rhombohedral C12H30IKN6O6 (R-3) by r2SCAN with spin–orbit coupling => spin-orbit-induced spin splitting in the valence band 0.00 meV, valence-band spin-splitting coefficient α 0.00 eV Å, spin splitting of the conduction band 0.00 meV, SOC-induced spin-splitting parameter α (conduction band) 0.00 eV Å
tetragonal ScZrZn2 (P4/mmm) by r²SCAN => Re ε_r at 633 nm wavelength 3.7, Im(ε) at 633 nm 23
monoclinic Ta3Mo7 (C2/m) by r²SCAN => elastic tensor component C44 142 GPa, elastic tensor component C55 106 GPa, elastic tensor component C66 94.3 GPa, elastic tensor component C15 -32.4 GPa, elastic tensor component C25 18.6 GPa, elastic tensor component C35 12.5 GPa
Ni(111) coating on rock salt-structured ZrN(110) by r2SCAN+rVV10 => W_sep 3.52 J/m², W_ad (capped at 2γ_metal) 3.52 J/m², wetting angle 65 °, interfacial separation 2.07 Å
Sr2CaPd4In3 (P-4m2) by r²SCAN => ΔE_f -0.68 eV per atom
hexagonal RbCr3S3 (P63/m), at 600 K by r²SCAN => ω at 50% κ_ph accumulation 87 cm⁻¹, ω at 90% κ_ph accumulation 196 cm⁻¹
tetragonal CaYIn2 (P4/mmm) by r²SCAN => Ca-site V_zz 0.68 ×10²¹ V/m², η of the EFG at Ca 0.00, modulus of the calcium nuclear quadrupole coupling e²Qq/h 0.666 MHz, frequency of the uppermost Ca NQR line 0.143 MHz, Y-site V_zz -1.98 ×10²¹ V/m², η of the EFG at Y 0.00
triclinic KHg2RuBr8 (P-1) by r2SCAN+rVV10 => m_e* 6.40 m0
spinel MnCr2S4 (Fd-3m), gap: HSE06 by Meep, on r2SCAN with the gap of HSE06 => mask-induced best-focus difference between two pitches 5.8 nm, photomask dense-line image contrast 97.2 %
orthorhombic Ni2(TeO3)F2 (Pnma), temperature: 300 by r2SCAN+U (remark: without scattering by spins) => r2SCAN+U Boltzmann-transport lattice thermal conductivity κ_l along the highest-κ direction at 300 K 7.15 W/m-K, average lattice thermal conductivity of the isotopically pure crystal at 300 K (BTE, r2SCAN+U) 5.67 W/m-K, κ_ph,a (300 K, r2SCAN+U BTE) 4.88 W/m-K, r2SCAN+U phonon thermal conductivity in the b direction at 300 K from the Boltzmann transport equation 7.15 W/m-K, c-axis lattice thermal conductivity at 300 K from the Boltzmann transport equation with r2SCAN+U 4.69 W/m-K
PdZrF6 (R-3) by r²SCAN => AFM–PM transition temperature T_N 17 K, magnetic ordering temperature in the mean-field approximation 23 K, Weiss constant θ -28 K, energy span of the magnon dispersion 6.5 meV, maximum spin-wave velocity 4.5 km s⁻¹
trigonal CsNaZn2P2 (P-3m1) by r²SCAN => computed E_gap 0.91 eV
orthorhombic HfTi2O (Cmmm) by PBEsol with spin–orbit coupling => unscreened plasma energy ħω_pl 3.6 eV, RMS Fermi speed 0.39 ×10⁶ m/s, spin-summed density of states at the Fermi energy 0.47 per eV per atom, total e–ph coupling constant 0.24, transport EPC parameter 0.27, energy below which phonons contribute 50% of the transport coupling constant λ_tr 26 meV
orthorhombic Ba2Pt3(110) surface (Cmce), 7.3 Å film by AM05 => WF 2.14 eV
hexagonal Sc3Zr2Sb3 (P63/mcm) by r²SCAN (remark: −3.60 eV on another face) => E_ads(O) from r2SCAN -3.285 eV
Zr2TiNiPd3As4 (Pm) by r²SCAN => cell volume per atom 17.2 Å³/atom
triclinic FrCuFeF6 (P1) by HSE06 => computed E_gap 3.86 eV
tetragonal TaV5W2 (I4/mmm) by r²SCAN => near-Fermi-level density of states (DOS, window half-width ≈ 0.2 eV) 1.308 states/eV per atom
RhSbSe4 (C2/m), at 300 K by r2SCAN+rVV10 => median mean free path of heat carriers 79 nm, median group velocity of heat-carrying phonons 2.6 km s⁻¹, median relaxation time of heat-carrying phonons 27 ps
trigonal HfWS2Te2 (P3m1) by rVV10 => near-Fermi-level density of states (DOS, window half-width ≈ 0.2 eV) 0.280 states/eV per atom
Cu3Ga4 (C2/m) by r²SCAN => unscreened plasma energy of the conduction electrons 7.61 eV, lowest principal unscreened plasma frequency 6.53 eV, lowest plasmon energy 14.43 eV, −Re(ε)/Im(ε) at a wavelength of 633 nm 0.49, solar absorptance of an opaque sample 23 %, visible light transmittance of a 10 nm film 14 %
TaMoN (P4/nmm), Hf substituting for Mo, 1 in 8 by r2SCAN+SOC => near-Fermi-level density of states (DOS, window half-width ≈ 0.4 eV) 0.305 states/eV per atom
tetragonal TiAu2(101) surface (I4/mmm), 6.3 Å film by PBEsol+DMFT => largest long-lived d-shell local moment in the paramagnetic state 0.678 μB, maximum short-time (τ = 0) d-shell moment 1.740 μB, quasi-particle mass in units of the bare band mass 1.555
orthorhombic Sr3Ir3Ga8 (Immm) by r²SCAN => unscreened plasma energy of the conduction electrons 3.38 eV, lowest principal unscreened plasma frequency 3.05 eV, lowest plasmon energy 13.83 eV, −Re(ε)/Im(ε) at a wavelength of 633 nm 0.01, solar absorptance of an opaque sample 44 %, visible light transmittance of a 10 nm film 26 %